DFT results

Formula; Method; Remark; Result
2D heterostructure Mg(OH)2/WSe2; HSE06 with r2SCAN's spin-orbit shift; -; "calculated band gap of WSe2 1.72 eV; calculated band gap of Mg(OH)2 4.69 eV"
PtTe2 on Mo0.5W0.5Te2; HSE06 with r2SCAN's spin-orbit shift; -; "calculated band gap of Mo0.5W0.5Te2 1.29 eV; calculated band gap of PtTe2 0.646 eV"
2D heterostructure HfS2/MoS2; HSE06 with r2SCAN's spin-orbit shift; -; "calculated band gap of MoS2 2.07 eV; calculated band gap of HfS2 2.01 eV"
2D heterostructure Bi2Te2Se/PtSSe; HSE06 with r2SCAN's spin-orbit shift; -; calculated band gap of PtSSe 2.11 eV
ZrSSe on MoTe2; HSE06 with r2SCAN's spin-orbit shift; unreliable, as it has next to no gap; "calculated band gap of MoTe2 1.367 eV; calculated band gap of ZrSSe 1.376 eV"
2D heterostructure WTeS/MoSSe; HSE06 with r2SCAN's spin-orbit shift; -; "calculated band gap of MoSSe 1.938 eV; calculated band gap of WTeS 1.649 eV"
2D heterostructure GeSe/HgI2; HSE06 with r2SCAN's spin-orbit shift; -; "calculated band gap of HgI2 2.560 eV; calculated band gap of GeSe 1.819 eV"